Computed values

formula, symmetry, system, method, WF [eV]
Hf₃CoGe₂, Pnma, "(001) face, 10.3 Å thick", DFT-HSE06, 4.26